Q: What does r2SCAN give for InRhF6 (space group #148) (at 300 K)?
A: The frequency below which heat is carried in 100 nm grains (50%) is 67 cm-1 and the frequency below which heat is carried in 100 nm grains (90%) is 151 cm-1.

Task: estimate the r2SCAN result for Cu2CdGeSe2S2 (space group #42) (at 300 K).
Answer: frequency below which heat is carried in 100 nm grains (50%) 40 cm-1 and frequency below which heat is carried in 100 nm grains (90%) 88 cm-1

Q: What does r2SCAN give for NaSr3Gd(PO4)3F (space group #147) (at 600 K)?
A: The frequency below which heat is carried in 100 nm grains (50%) is 53 cm-1 and the frequency below which heat is carried in 100 nm grains (90%) is 183 cm-1.

Q: What does r2SCAN give for Ba2Mn2OSe2F2 (space group #139) (at 300 K)?
A: The frequency below which heat is carried in 100 nm grains (50%) is 68 cm-1 and the frequency below which heat is carried in 100 nm grains (90%) is 219 cm-1.